At the r²SCAN level, Pd4Ga (Fdd2) shows a Fermi-level DOS projected onto Pd 4d orbitals (per eV per Pd atom) of 0.42, a Fermi-level DOS projected onto Ga 4s orbitals (per eV per Ga atom) of 0.083 and a Fermi-level DOS projected onto Ga 4p orbitals (per eV per Ga atom) of 0.28.
According to r²SCAN, Co3Ni (Pmmn) (remark: metallic, and in good metals electrons carry most of the heat) has a ratio of bulk modulus to shear modulus of 2.05, a longitudinal sound velocity of 6.40 km/s, a shear wave velocity of 3.48 km/s, an average acoustic velocity of 3.88 km/s, a θ_D of 526 K and a κ_ph,min of 1.5 W/m-K.
At the HSE06 level, Cs(NH3)2Te (C2/c) shows a calculated E_gap with SO coupling of 0.00 eV.
At the r²SCAN level, Ba3SrRhO6 (R-3c) (at 300 kelvin) shows an a-axis κ_ph within one 100 nm crystallite of 2.3 W/m-K, a lattice contribution to the thermal conductivity along b within one grain of size 100 nm of 2.3 W/m-K and a single-grain lattice thermal conductivity κ_l (c axis, 100 nm grain) of 3.6 W/m-K.
At the HSE06 level, a Eu atom occupying a Zr site in a-Zr33.33O66.67 (remark: this method missed its lab check; a learned potential made the glass) shows a site-to-site standard deviation of the vertical transition level (0 → -1) relative to the valence band maximum of 0.34 eV, a site-to-site standard deviation of the vertical transition level (-1 → -2) relative to the valence band maximum of 0.29 eV and a site-to-site standard deviation of the vertical transition level (-2 → -1) relative to the valence band maximum of 0.52 eV.
According to BLYP, an atomically thin sheet of CdBr2 (uniaxial strain of +1% in the sheet plane, transverse to the shortest primitive vector) has an E_vac − E_VBM of 7.20 eV.
According to PBEsol, Ca3SiS (Imma) has a highest Γ-point phonon frequency of the simulation cell of 345.6 cm⁻¹.
At the PET-MAD-S 1.6 (machine-learned potential) level, Cs2PdF3Cl (Amm2) shows a V/N of 25.9 A^3/atom.